Crystal, Space group, lab value, Functional, Result
CuPdCl4, P-1, -, r2SCAN+rVV10, me* at 13° from [111] 1.6 m0; me* at 9° from [111̄] 9.9 m0; CB effective mass me* at 28° from the a* direction 49 m0
In5GaF8, I-4, -, DFT (r2SCAN), conduction-band effective mass parallel to the ab plane 0.63 m0; me* along c 0.70 m0
PbIn₂I₂Cl₂, C2/m, -, r2SCAN+rVV10, electron m* (∥ b) 0.34 m0; me* at 3° from [101̄] 0.80 m0; electron effective mass in a direction tilted 24 degrees from the perpendicular to the ab plane 1.5 m0
RbKCdBr₄, P2₁/m, -, r2SCAN+rVV10, electron m* (∥ b) 0.42 m0; electron effective mass in a direction tilted 3 degrees from the c axis 0.43 m0; CB effective mass me* at 3° from the a* direction 0.48 m0
1T-titanium disulphide, -, "electron mass 1.5 m_e (C6 (CdI2 type), 9e+20 carriers per cm³, 298 K, n-type, slightly Ti-rich), electron mass 1.5 m_e (C6, single crystal, 9e+20 carriers per cm³, 298 K, n-type, Ti-rich)", r2SCAN+rVV10, conduction-band effective mass parallel to the ab plane 0.53 m0; me* along c 1.3 m0
C₁₀H₇N₃O₅Zn, Cc, -, r2SCAN+rVV10, me* along c 1.7 m0; electron effective mass m* parallel to the reciprocal axis a* 21 m0
Cs3Pu2Cl8, P-1, -, r2SCAN+rVV10, electron effective mass me* along the a direction 4.0 m0
BaLa₄Cr₄TiO₁₅, C2/c, -, r2SCAN+U, electron effective mass m* parallel to the reciprocal axis a* 1.3 m0